We ran DFT-r2SCAN on Ba2PdF6 (Cmce) and found that its volume of the conventional unit cell is 655.9 Å³, its number of formula units Z is 4 and its volume per atom is 18.22 Å³.
We ran SOGGA on intermetallic Mn₂PtIn (#216) and found that its volume of the conventional unit cell (Z = 4) is 243.1 Å³.
When CoInO₆Te (#149) is calculated with r2SCAN+U, the volume of the conventional unit cell is 99.36 Å³ and the number of formula units Z is 1.
We ran DFT-r2SCAN on intermetallic BaPdZn₂ (#63) and found that its volume of the conventional unit cell is 375.5 Å³ and its number of atoms in the cell is 16.